Computed values

- Zr3In [Pm-3n]: r2SCAN bulk modulus B 101 GPa
- Ag2AuBr6 [P-1]: r2SCAN bulk modulus B 10 GPa
- CuNiSn4 [P4/mmm]: SevenNet-0 (machine-learned potential) bulk modulus B 63 GPa
- LiTaRuSi [F-43m]: PET-OMat-S (machine-learned potential) bulk modulus B 185 GPa